Simulation summary

Formula & Symmetry & Theory & Cell volume [Å³] & Number of formula units Z & Volume per atom [Å³] \\
\hline
RhCuAl4 & I422 & DFT (PBEsol) & 179.6 & 2 & 14.96 \\